Computed values

Task: estimate the DFT-HSE06 result for LaZnPO (space group #166) (-1.5% uniaxial strain parallel to [11-20]).
Answer: lowest optical phonon at the zone centre (negative if imaginary) 78.18 cm⁻¹

Task: estimate the r²SCAN+D3(BJ) result for Sn3SSe3Te2 (space group P3m1).
Answer: lowest optical phonon at the zone centre (negative if imaginary) 16.92 cm⁻¹